Calculated properties

Within r²SCAN, Cs3Li5Mo4O16 (R3) is found to have a density of 3.30 g/cm^3, an E_compound − E_competing phases of 25 meV atom⁻¹ and a cohesive energy of 5.09 eV/atom. Fe2OBr4 (C2/m) was studied in r²SCAN+U+rVV10, where its density equals 4.32 g/cm^3 and its E_compound − E_competing phases equals 78 meV atom⁻¹. Within r²SCAN+rVV10, CsZn4Sb3 (P4/mmm) is found to have a density of 5.79 g/cm^3, a cohesive energy of 2.21 eV/atom and a Fermi-level density of states of 0.13 per eV per atom. LiTi4MnBi2 (I4/mcm) was studied in r²SCAN, where its density equals 7.59 g/cm^3, its E_compound − E_competing phases equals 26 meV atom⁻¹, its cohesive energy equals 3.81 eV/atom and its Fermi-level density of states equals 0.52 per eV per atom. Li9BN4 (P2/m) was studied in r²SCAN, where its density equals 1.59 g/cm^3, its E_compound − E_competing phases equals 35 meV atom⁻¹ and its cohesive energy equals 3.46 eV/atom. ScAlF6 (P312) was studied in r²SCAN, where its density equals 3.36 g/cm^3 and its cohesive energy equals 5.65 eV/atom. KFeCoP2 (I-4m2) was studied in r²SCAN, where its density equals 3.99 g/cm^3, its E_compound − E_competing phases equals 1 meV atom⁻¹, its cohesive energy equals 3.94 eV/atom and its Fermi-level density of states equals 0.22 per eV per atom. ZnSiF6 (R-3) was studied in r²SCAN, where its density equals 3.91 g/cm^3, its E_compound − E_competing phases equals -31 meV atom⁻¹ and its cohesive energy equals 4.54 eV/atom. Li5La2Y (P4/mmm) was studied in r²SCAN, where its density equals 3.05 g/cm^3, its cohesive energy equals 2.45 eV/atom and its Fermi-level density of states equals 0.749 per eV per atom. Within r²SCAN+rVV10, HgReCl6 (R3) is found to have a density of 4.84 g/cm^3, an E_compound − E_competing phases of -18 meV atom⁻¹ and a cohesive energy of 2.97 eV/atom. Within r²SCAN, LiNi2H3 (C2/c) is found to have a density of 5.52 g/cm^3, a cohesive energy of 3.16 eV/atom and a Fermi-level density of states of 0.208 per eV per atom. BiNbO4 (P2/c) was studied in r²SCAN, where its density equals 7.66 g/cm^3, its E_compound − E_competing phases equals 17 meV atom⁻¹ and its cohesive energy equals 5.63 eV/atom. Measurements on BiNbO4 (phase not stated) find a density of 7.297 g/cm³ (from XRD lattice parameters). Cs2PtI6 (I4mm) was studied in r²SCAN+rVV10, where its density equals 5.58 g/cm^3, its E_compound − E_competing phases equals 55 meV atom⁻¹ and its cohesive energy equals 2.71 eV/atom. Within r²SCAN, ellisite (Tl3AsS3) is found to have a density of 6.72 g/cm^3, an E_compound − E_competing phases of 6 meV atom⁻¹ and a cohesive energy of 2.97 eV/atom. As measured, Tl3AsS3 (R3m) has a density of 7.18 g/cm³ (ellisite, calculated from X-ray cell). Ru2Pd2Be3 (I4/mmm) was studied in r²SCAN, where its density equals 9.26 g/cm^3, its cohesive energy equals 5.01 eV/atom and its Fermi-level density of states equals 0.47 per eV per atom. GaPO4 (P2_1/c) was studied in PBE, where its density equals 5.15 g/cm^3, its E_compound − E_competing phases equals 365 meV atom⁻¹ and its cohesive energy equals 4.84 eV/atom. As measured, GaPO4 (trigonal (quartz form), P3121) has a density of 3.54 g/cm³ (X-ray density). Within PBEsol, LaPdAs (P6_3/mmc) is found to have a density of 8.19 g/cm^3 and a Fermi-level density of states of 0.19 per eV per atom. LuOBr (Pmmn) was studied in r²SCAN+D4, where its density equals 6.58 g/cm^3. Within r²SCAN+rVV10, NaCdSb (Pnma) is found to have a density of 5.39 g/cm^3 and a cohesive energy of 2.18 eV/atom. CaMgSi (Pnma) was studied in PBEsol, where its density equals 2.29 g/cm^3 and its Fermi-level density of states equals 0.06 per eV per atom. Within r²SCAN+U, Ca5FeCr2O8 (Pmmm) is found to have a density of 3.99 g/cm^3. SrSiO3 (Pna21) was studied in r²SCAN, where its density equals 3.82 g/cm^3, its E_compound − E_competing phases equals 47 meV atom⁻¹ and its cohesive energy equals 6.22 eV/atom. Experiment gives SrSiO3 (hexagonal SrSiO3) a density of 3.65 g/cm³ (single crystal). Within r²SCAN, Tl4SnSe3S (P-1) is found to have a density of 6.93 g/cm^3, an E_compound − E_competing phases of 6 meV atom⁻¹ and a cohesive energy of 2.96 eV/atom. Within r²SCAN, Ca5Si2N6 (C2/m) is found to have a density of 3.06 g/cm^3, an E_compound − E_competing phases of 18 meV atom⁻¹ and a cohesive energy of 5.06 eV/atom. Within r²SCAN, YLiGe (P63mc) is found to have a density of 4.657 g/cm^3, a mean nearest-neighbour distance of 2.713 Å, a unit-cell edge length a of 4.382 Å, a unit-cell parameter c of 7.226 Å and an average of the 3 shortest interatomic distances from the Li site of 2.532 Å. Within r²SCAN, PaPt2In (Fm-3m) is found to have a density of 15.24 g/cm^3, an E_compound − E_competing phases of 86 meV atom⁻¹, a cohesive energy of 5.89 eV/atom and a Fermi-level density of states of 0.95 per eV per atom. Within PBE, SrCu4As2 (R-3m) is found to have a density of 6.75 g/cm^3, an E_compound − E_competing phases of 34 meV atom⁻¹, a cohesive energy of 3.44 eV/atom and a Fermi-level density of states of 0.23 per eV per atom. Pd5IrTe4 (C2) was studied in r²SCAN+rVV10, where its density equals 9.80 g/cm^3, its E_compound − E_competing phases equals 52 meV atom⁻¹, its cohesive energy equals 4.29 eV/atom and its Fermi-level density of states equals 0.36 per eV per atom. beta-YF3-type YbF3 was studied in r²SCAN, where its density equals 8.08 g/cm^3, its E_compound − E_competing phases equals -538 meV atom⁻¹ and its cohesive energy equals 5.29 eV/atom. In experiments on it, the density is 8.17 g/cm³. CuIn5Se8 (F-43m) was studied in r²SCAN, where its density equals 5.90 g/cm^3, its E_compound − E_competing phases equals 19 meV atom⁻¹ and its cohesive energy equals 3.22 eV/atom. ScCuGe (P-62m) was studied in r²SCAN, where its density equals 6.23 g/cm^3, its E_compound − E_competing phases equals -72 meV atom⁻¹, its cohesive energy equals 4.64 eV/atom and its Fermi-level density of states equals 0.15 per eV per atom. Within r²SCAN, CaNiGe (P4/nmm) is found to have a density of 4.98 g/cm^3, an E_compound − E_competing phases of 21 meV atom⁻¹, a cohesive energy of 4.10 eV/atom and a Fermi-level density of states of 0.69 per eV per atom.